Simulation summary

C2H6N4Se2 (space group P21/c, No. 14) was studied in r2SCAN+D3(BJ)-ATM, where its volume equals 11.4 Å3/atom. AgP2S6Sb (space group P-1, No. 2) was studied in r2SCAN+rVV10, where its rms displacement u_rms of Ag along [100] at T = 298 K equals 0.149 Å, its square root of the b-axis mean-square displacement of Ag at 298 K equals 0.184 Å, its √⟨u_c²⟩ of Ag at 298 K equals 0.328 Å, its rms displacement u_rms of Sb along [100] at T = 298 K equals 0.116 Å, its square root of the b-axis mean-square displacement of Sb at 298 K equals 0.130 Å and its √⟨u_c²⟩ of Sb at 298 K equals 0.141 Å.